Computed values

r2SCAN predicts that monoclinic LaCuAl (#14) has a La 5d partial density of states at the Fermi level per eV per La atom of 1.16, a La 4f partial density of states at the Fermi level per eV per La atom of 0.095, a Cu 3d partial density of states at the Fermi level per eV per Cu atom of 0.13 and an Al 3p partial density of states at the Fermi level per eV per Al atom of 0.55.
r2SCAN gives hexagonal SrNi3Si2 (#194) a Sr 4d partial density of states at the Fermi level per eV per Sr atom of 0.36, a Ni 3d partial density of states at the Fermi level per eV per Ni atom of 0.49 and a Si 3p partial density of states at the Fermi level per eV per Si atom of 0.31.
r2SCAN gives orthorhombic CaRhPdAl5 (#44) a Ca 3d partial density of states at the Fermi level per eV per Ca atom of 0.34, a Rh 4d partial density of states at the Fermi level per eV per Rh atom of 0.46, a Pd 4d partial density of states at the Fermi level per eV per Pd atom of 0.17 and an Al 3p partial density of states at the Fermi level per eV per Al atom of 0.38.
r2SCAN gives orthorhombic EuZrS3 (#62) a Eu 5d partial density of states at the Fermi level per eV per Eu atom of 0.021, a Eu 4f partial density of states at the Fermi level per eV per Eu atom of 2.09, a Zr 4d partial density of states at the Fermi level per eV per Zr atom of 0.057 and a S 3p partial density of states at the Fermi level per eV per S atom of 0.017.
r2SCAN gives hexagonal RhPtZn4Ge2 (#187) a Rh 4d partial density of states at the Fermi level per eV per Rh atom of 0.27, a Pt 5d partial density of states at the Fermi level per eV per Pt atom of 0.15, a Zn 3d partial density of states at the Fermi level per eV per Zn atom of 0.005, a Ge 4s partial density of states at the Fermi level per eV per Ge atom of 0.084 and a Ge 4p partial density of states at the Fermi level per eV per Ge atom of 0.26.
r2SCAN predicts that tetragonal Mg3Rh4Ga (#123) has a Rh 4d partial density of states at the Fermi level per eV per Rh atom of 0.48, a Ga 4s partial density of states at the Fermi level per eV per Ga atom of 0.058 and a Ga 4p partial density of states at the Fermi level per eV per Ga atom of 0.30.
r2SCAN gives monoclinic CoRhSe4 (#14) a Co 3d partial density of states at the Fermi level per eV per Co atom of 0.20, a Rh 4d partial density of states at the Fermi level per eV per Rh atom of 0.39 and a Se 4p partial density of states at the Fermi level per eV per Se atom of 0.18.
r2SCAN gives tetragonal MgNiSi (#129) a Ni 3d partial density of states at the Fermi level per eV per Ni atom of 0.62 and a Si 3p partial density of states at the Fermi level per eV per Si atom of 0.57.
r2SCAN gives tetragonal Rh4AuGa3 (#123) a Rh 4d partial density of states at the Fermi level per eV per Rh atom of 0.67, an Au 5d partial density of states at the Fermi level per eV per Au atom of 0.24, a Ga 4s partial density of states at the Fermi level per eV per Ga atom of 0.014 and a Ga 4p partial density of states at the Fermi level per eV per Ga atom of 0.085.
r2SCAN predicts that tetragonal Hf2ZrCo (#123) has a Hf 5d partial density of states at the Fermi level per eV per Hf atom of 0.74, a Zr 4d partial density of states at the Fermi level per eV per Zr atom of 0.94 and a Co 3d partial density of states at the Fermi level per eV per Co atom of 0.29.
r2SCAN predicts that BaPdScS3 (Cmcm) has a Ba 5d partial density of states at the Fermi level per eV per Ba atom of 0.11, a Pd 4d partial density of states at the Fermi level per eV per Pd atom of 1.43, a Sc 3d partial density of states at the Fermi level per eV per Sc atom of 0.19 and a S 3p partial density of states at the Fermi level per eV per S atom of 0.57.
r2SCAN gives tetragonal Ti4PdBi2 (#140) a Ti 3d partial density of states at the Fermi level per eV per Ti atom of 0.93, a Pd 4d partial density of states at the Fermi level per eV per Pd atom of 0.19, a Bi 6s partial density of states at the Fermi level per eV per Bi atom of 0.005 and a Bi 6p partial density of states at the Fermi level per eV per Bi atom of 0.15.